First-principles data

r2SCAN+rVV10 run on gamma′-gallium selenide (GaSe) finished: constant-volume heat capacity at 50 K = 16.0 J/(mol K), constant-volume heat capacity at 100 K = 32.0 J/(mol K), constant-volume heat capacity at 200 K = 43.8 J/(mol K), constant-volume heat capacity at 298 K = 47.0 J/(mol K), constant-volume heat capacity at 600 K = 49.2 J/(mol K), constant-volume heat capacity at 1000 K = 49.6 J/(mol K); vs measured: GaSe (phase not stated): heat capacity 11.594 cal/(mol K) (298 K)
r2SCAN+U run on Mg2MnSbO6 (space group P1) finished: constant-volume heat capacity at 50 K = 13 J/(mol K), constant-volume heat capacity at 100 K = 55 J/(mol K), constant-volume heat capacity at 200 K = 138 J/(mol K), constant-volume heat capacity at 298 K = 183 J/(mol K), constant-volume heat capacity at 600 K = 229 J/(mol K), constant-volume heat capacity at 1000 K = 242 J/(mol K)